1. rhombohedral Rb2Cd(SeO3)2 (space group #166), cadmium on the rubidium site (Cd(Rb)): r2SCAN with HSE06 band edges zero phonon line (hole capture at charge 0) 2.91 eV, relaxation energy (hole capture at charge 0) 1.22 eV, mean phonon energy (hole capture at charge 0) 34 meV, lower bound on the Huang Rhys factor (hole capture at charge 0) 36.4, classical barrier to nonradiative capture (hole capture at charge 0) 0.58 eV, emission peak if radiative (hole capture at charge 0) 1.68 eV